{"formula": "Pbcn V2C(110) on P42/mmc PtS(101)", "xc": "r2SCAN+rVV10 with HSE06 band edges", "remark": "this method failed a lab check: a barrier's change between two metals on one substrate", "φBn [eV]": 0.820, "φBp [eV]": 0.746}
{"formula": "Al2CoFe", "sg": "I4/mmm", "xc": "r2SCAN", "Néel transition temperature [K]": 609, "mean-field ordering temperature [K]": 740, "Weiss temperature [K]": -79, "spin wave (SW) bandwidth WSW [meV]": 509, "highest magnon speed [km s⁻¹]": 110, "velocity of the slowest spin waves [km s⁻¹]": 53}
{"formula": "C4H6FN3Zn", "sg": "I-42d", "xc": "r2SCAN+rVV10 and r2SCAN", "maximum longitudinal piezoelectric modulus e [C/m2]": 0.02, "abs(dh) [pC/N]": 0.0, "maximum g33 over all directions [mV m/N]": 107, "highest thickness coupling coefficient k_t² [%]": 0.0, "largest thickness-shear coupling k² [%]": 0.3, "largest effective e31 of a substrate-clamped film [C/m2]": 0.06}
{"formula": "WSnMnO6", "sg": "P-31c", "xc": "r2SCAN with spin–orbit coupling", "MAE per unit volume [MJ/m³]": -0.24, "magneto-crystalline anisotropy energy E_MCA [meV per magnetic atom]": -0.16}